First-principles data

Task: estimate the r2SCAN+U result for BaCr10O15 (space group #64).
Answer: volume of the conventional unit cell (Z = 4) 1106 Å³

Task: estimate the r2SCAN result for Ca5Rh (space group #62).
Answer: volume of the conventional unit cell 824.9 Å³, number of atoms in the cell 24 and volume per atom 34.37 Å³

Q: What does r2SCAN+D4 give for FrLiAl4Sb2Te4 (space group #1)?
A: The volume of the conventional unit cell (48 atoms) is 1536 Å³.

Task: estimate the r2SCAN result for KLiHfF6 (space group #129).
Answer: volume of the conventional unit cell 268.4 Å³ and number of atoms in the cell 18

Task: estimate the r2SCAN+rVV10 result for olivine-type Cd2GeO4 (space group Pnma).
Answer: volume of the conventional unit cell 380.2 Å³, number of atoms in the cell 28 and volume per atom 13.58 Å³

Task: estimate the PBE+D3(BJ) result for TaIrS4 (space group #31).
Answer: volume of the conventional unit cell (Z = 4) 446.5 Å³ and volume per atom 18.60 Å³

Task: estimate the r2SCAN result for Pd6Si (space group #63).
Answer: volume of the conventional unit cell 413.3 Å³ and number of atoms in the cell 28

Task: estimate the r2SCAN result for ZnSbP (space group #76).
Answer: volume of the conventional unit cell 599.3 Å³, number of formula units Z 8 and volume per atom 24.97 Å³

Q: What does r2SCAN give for Ba4LaO5 (space group #79)?
A: The volume of the conventional unit cell is 405.8 Å³ and the number of atoms in the cell is 20.

Task: estimate the AM05 result for WVSi2 (space group #99).
Answer: volume of the conventional unit cell (Z = 1) 52.67 Å³

Q: What does r2SCAN+U give for Li3Mn3Ti2O10 (space group #2)?
A: The volume of the conventional unit cell (18 atoms) is 185.6 Å³.

Q: What does MACE-MPA-0 (machine-learned potential) give for MgNbO3 (space group Pm-3m)?
A: The volume of the conventional unit cell (Z = 1) is 64.62 Å³ and the volume per atom is 12.92 Å³.

Q: What does PBE+U give for Mg3MnGe2O8 (space group #14)?
A: The volume of the conventional unit cell (Z = 2) is 325.1 Å³ and the volume per atom is 11.61 Å³.

Q: What does r2SCAN give for YPt2Sn (space group #194)?
A: The volume of the conventional unit cell is 161.4 Å³ and the number of atoms in the cell is 8.

Task: estimate the r2SCAN result for Li2AcPuF8 (space group #82).
Answer: volume of the conventional unit cell (Z = 2) 335.0 Å³

Q: What does r2SCAN give for Zn5N3 (space group P-3m1)?
A: The volume of the conventional unit cell (Z = 10) is 1056 Å³.